DFT results

MoRb2I2Br4 in C2/m / HSE06 hybrid DFT / theoretical E_gap: 1.16 eV
TmTbK2S4 in P2/m / HSE06 hybrid DFT (remark: 4f levels left out) / theoretical E_gap: 3.22 eV
Sn2Pb2Se2STe in Cm, +3% biaxial strain in the (001) plane / DD-r2SCANH / theoretical E_gap: 0.58 eV
SnPu2 in P6_3/mmc / r2SCAN meta-GGA / theoretical E_gap: 0.00 eV
CsRb(SH)(SeH) in P21/m / r2SCAN+rVV10 / theoretical E_gap: 3.29 eV
Ga3Cu2 in P-3m1, +2.25% uniaxial strain along [0001] / AM05 / theoretical E_gap: 0.00 eV
Cd3InSbTe3 in R3m / G0W0 with spin-orbit coupling / theoretical E_gap: 0.87 eV
wurtzite AlAs in P6_3mc / HSE06 hybrid DFT / theoretical E_gap: 2.39 eV [expt.: AlAs (phase not stated): band gap 2.24 eV (4 K)]